Simulation summary

crystal, space group, method, remark, result
C12H9ClN4O6, P21, r2SCAN+rVV10, -, E above hull 411 meV/atom; energy of cohesion 4.95 eV atom⁻¹; ρ 1.76 g/cm^3
HoP5, P21/m, DFT-r2SCAN, 4f levels left out, E above hull 0.0 meV/atom; ρ 4.39 g/cm^3
Cs3RbAg2As2, "Pm, #6", r2SCAN+rVV10, -, E above hull 4 meV/atom; energy of cohesion 2.44 eV atom⁻¹; ρ 5.07 g/cm^3
PrErCu2O2S2, "P4mm, #99", DFT-r2SCAN, 4f levels left out, E above hull 33 meV/atom; ρ 7.03 g/cm^3
C6H4BrCu2N5, "Cc, #9", r2SCAN+rVV10, -, E above hull 268 meV/atom; energy of cohesion 4.90 eV atom⁻¹; ρ 2.91 g/cm^3
CsNiCoCl6, "P312, #149", r2SCAN+U+rVV10, -, E above hull 93 meV/atom; ρ 3.11 g/cm^3
matlockite-type CaIF, "P4/nmm, #129", r2SCAN+rVV10, -, E above hull 0.0 meV/atom; energy of cohesion 4.60 eV atom⁻¹; ρ 4.31 g/cm^3; E_form (SOC) -3.076 eV atom⁻¹
zinc uranate, "Cmmm, #65", DFT-r2SCAN, -, E above hull 0.0 meV/atom; energy of cohesion 5.76 eV atom⁻¹; ρ 8.13 g/cm^3; E_form (SOC) -2.746 eV atom⁻¹
Cs2NbI2Cl4, "I4/mmm, #139", r2SCAN+rVV10, -, E above hull 11 meV/atom; energy of cohesion 3.58 eV atom⁻¹; ρ 4.06 g/cm^3; E_form (SOC) -1.745 eV atom⁻¹
NaScIn2Br6, "R3, #146", r2SCAN+rVV10, -, E above hull 21 meV/atom; energy of cohesion 3.37 eV atom⁻¹; ρ 4.17 g/cm^3
La4Mn5Si4O22, "C2/m, #12", r2SCAN+U, -, E above hull 0.0 meV/atom; ρ 5.13 g/cm^3
LaYSc, P3m1, DFT-r2SCAN, -, E above hull 87 meV/atom; energy of cohesion 3.94 eV atom⁻¹; ρ 4.80 g/cm^3
Li2MnH5, "Pmn2_1, #31", DFT-r2SCAN, -, E above hull 43 meV/atom; energy of cohesion 2.47 eV atom⁻¹; ρ 2.25 g/cm^3
NaTaSiO5, "C2/c, #15", DFT-r2SCAN, -, E above hull 0.0 meV/atom; energy of cohesion 6.45 eV atom⁻¹; ρ 5.31 g/cm^3; E_form (SOC) -2.961 eV atom⁻¹
Rb3AmP2S8, "P2_1, #4", r2SCAN+rVV10, -, E above hull 0.0 meV/atom; energy of cohesion 3.82 eV atom⁻¹; ρ 3.67 g/cm^3; E_form (SOC) -1.199 eV atom⁻¹
MgMnTi(PO4)3, "Cc, #9", r2SCAN+U, -, E above hull 24 meV/atom; ρ 3.17 g/cm^3
C16H12N8PdPtS4, "C2/m, #12", r2SCAN+rVV10, -, E above hull 377 meV/atom; energy of cohesion 4.90 eV atom⁻¹; ρ 2.17 g/cm^3; E_form (SOC) 0.166 eV atom⁻¹
Cs3La3HfS8, "R-3m, #166", r2SCAN+rVV10, -, E above hull 40 meV/atom; energy of cohesion 5.19 eV atom⁻¹; ρ 4.25 g/cm^3; E_form (SOC) -2.105 eV atom⁻¹
YAgS2, "Pnma, #62", DFT-r2SCAN, -, E above hull 44 meV/atom; energy of cohesion 4.75 eV atom⁻¹; ρ 5.25 g/cm^3
KNaSnBr6, P-31c, r2SCAN+rVV10, -, E above hull 43 meV/atom; energy of cohesion 2.85 eV atom⁻¹; ρ 3.61 g/cm^3; E_form (SOC) -1.248 eV atom⁻¹
K2AgTaS4, "Fddd, #70", r2SCAN+rVV10, -, E above hull 0.0 meV/atom; energy of cohesion 4.39 eV atom⁻¹; ρ 3.81 g/cm^3; E_form (SOC) -1.182 eV atom⁻¹
tetragonal Ba2CoSi2O7, -, r2SCAN+U, -, E above hull 0.0 meV/atom; ρ 4.53 g/cm^3
K5AgO2Se, P4/mmm, r2SCAN+rVV10, -, E above hull 0.0 meV/atom; energy of cohesion 2.97 eV atom⁻¹; ρ 2.75 g/cm^3
Bi2ZnFeO6, "R3, #146", r2SCAN+U, -, E above hull 88 meV/atom; ρ 8.31 g/cm^3; E_form (SOC) -1.294 eV atom⁻¹
Ba2ZnRhO6, Fm-3m, DFT-r2SCAN, -, E above hull 0.0 meV/atom; energy of cohesion 4.70 eV atom⁻¹; ρ 6.81 g/cm^3
CoV3O8, "P1, #1", r2SCAN+U, -, E above hull 47 meV/atom; ρ 4.08 g/cm^3
Sr4PSe2Br, "P2/m, #10", r2SCAN+rVV10, -, E above hull 32 meV/atom; energy of cohesion 4.35 eV atom⁻¹; ρ 4.21 g/cm^3
Rb7O2I3, "Cmmm, #65", r2SCAN+rVV10, -, E above hull 9 meV/atom; energy of cohesion 2.77 eV atom⁻¹; ρ 3.98 g/cm^3; E_form (SOC) -1.439 eV atom⁻¹
C14N4Cl4F6, P-1, r2SCAN+rVV10, -, E above hull 135 meV/atom; energy of cohesion 5.39 eV atom⁻¹; ρ 2.16 g/cm^3
AlCr5Se8, "F-43m, #216", DFT-r2SCAN, -, E above hull 0.0 meV/atom; energy of cohesion 3.80 eV atom⁻¹; ρ 5.12 g/cm^3
Fe2OsBr8, "C2/m, #12", r2SCAN+U+rVV10, -, E above hull 103 meV/atom; ρ 4.87 g/cm^3; E_form (SOC) -0.455 eV atom⁻¹
Rb3Ag2PuCl9, "C2/m, #12", r2SCAN+rVV10, -, E above hull 25 meV/atom; energy of cohesion 3.46 eV atom⁻¹; ρ 3.96 g/cm^3; E_form (SOC) -1.841 eV atom⁻¹